Computed values

With r²SCAN+rVV10 with HSE06 band edges, we obtain for the cubic ZnSe (110)/trigonal BaMg₂Sb₂ (0001) interface, lattice match 2 a band offset VBM(ZnSe) − VBM(BaMg₂Sb₂) of -1.05 eV and a band offset CBM(ZnSe) − CBM(BaMg₂Sb₂) of 0.129 eV.

With r²SCAN+rVV10 with HSE06 band edges, we obtain for the cubic ZnSe (110)/lorándite TlAsS₂ (001) interface a band offset VBM(ZnSe) − VBM(TlAsS₂) of -0.232 eV and a band offset CBM(ZnSe) − CBM(TlAsS₂) of -0.0460 eV.

With r²SCAN+rVV10 with HSE06 band edges, we obtain for the cubic ZrOS (100)/monoclinic Li₃TaO₄ (001) interface a band offset VBM(ZrOS) − VBM(Li₃TaO₄) of 1.47 eV and a band offset CBM(ZrOS) − CBM(Li₃TaO₄) of -1.20 eV.

With r²SCAN+rVV10 with HSE06 band edges, we obtain for Fm-3m LiI(100) on Fm-3m CsF(100), fit 2 a band offset VBM(LiI) − VBM(CsF) of 1.76 eV and a band offset CBM(LiI) − CBM(CsF) of -0.618 eV.